compound	space group	case	theory	median mean free path of heat-carrying phonons [nm]	median group velocity of heat-carrying phonons [km s⁻¹]	median lifetime of the phonons responsible for heat conduction [ps]
Li2SnTeO6	Pnn2	at 300 K	r2SCAN	24	3.1	6.2
Cd4Te3Se	R3m	at 300 K	r²SCAN+rVV10	90	1.6	48
gallium monoxide	Immm	at 300 K	r2SCAN	100	3.2	26
InSbS4	Imma	at 300 K	r2SCAN	73	2.3	29